Simulation summary

When the (110) surface of V2WO6 (space group P42/mnm) (on: anion) is calculated with r²SCAN+U, the E_ads(H) on an anion is -0.85 eV. We ran r²SCAN+U on the (011) surface of CoVO4 (space group Cmcm) (on: anion) and found that its E_ads(H) on an anion is -1.71 eV.